Task: estimate the r²SCAN result for Gd(OH)S in P21/m.
Answer: volume per atom 16.1 A^3/atom

Q: What does HSE06 + spin-orbit coupling give for conduction-band electrons in Hg3AsS4Cl in P63mc, no. 186?
A: The maximum PF/τ at 300 K is 5.0 ×10¹⁰ W/(m K² s), the maximum PF/τ at 600 K is 11 ×10¹⁰ W/(m K² s) and the maximum PF/τ at 900 K is 17 ×10¹⁰ W/(m K² s).

Task: estimate the PET-OMat-S (machine-learned potential) result for YMnRh2 in P4/mmm.
Answer: G_VRH 53.37 GPa, Young's modulus (Voigt–Reuss–Hill average) 139.4 GPa, C11 189.2 GPa, C12 74.77 GPa, C13 94.32 GPa and C33 174.9 GPa

Task: estimate the r2SCAN+rVV10 shifted to the HSE06 gap result for CdBrCl in R3m, no. 160.
Answer: ordinary-ray index of refraction at a wavelength of 589 nm 1.98 and refractive index along the c axis at 589 nm 1.94

Task: estimate the r2SCAN with HSE06 band edges result for a native silver interstitial (Ag_i) in Ag2GeS3 in Cmc21, no. 36 (in the growth that favours it most).
Answer: defect formation energy at mid-gap 0.73 eV

Task: estimate the r2SCAN+U result for MgMnF5 in P-1, no. 2.
Answer: formation enthalpy -3.20 eV/atom

Q: What does r2SCAN+rVV10 give for C5H5BrCuN3O2 in P21/c, no. 14?
A: The C46 is -1.0 GPa.

Q: What does r²SCAN give for CaRuPd2Ga4 in R-3m, no. 166?
A: The 4p orbital population per Ga atom (occupied states) is 2.2 and the occupied Ga 4p band center relative to the Fermi level is -3.47 eV.

Q: What does MACE-MPA-0 (machine-learned potential) give for ordered Ge0.25Si0.75 in I-42d, no. 122 (-3% uniaxial strain along [100])?
A: The lowest zone-centre optic mode frequency (negative when imaginary) is 123.4 cm^-1.

Q: What does HSE06 + spin-orbit coupling give for AgScSeS in R3m, no. 160?
A: The undoped conductivity σ along lattice vector a divided by scattering time τ at 900 K is 0.00012 ×10¹⁸ per Ω m s and the σc/τ (undoped, 900 K) is 6.8e-05 ×10¹⁸ per Ω m s.

Q: What does r²SCAN give for Sr2YBiO6 in C2/m?
A: The volume per atom is 14.9 A^3/atom.

Task: estimate the OFR2 result for Mn2TiSi in P4/mmm, no. 123.
Answer: maximum local moment m_max 1.18 μB, μ_0M_s 0.48 T, modulus of the electron spin polarization P(EF) 92 % and E(lowest non-FM order) − E(FM) 58 meV per magnetic atom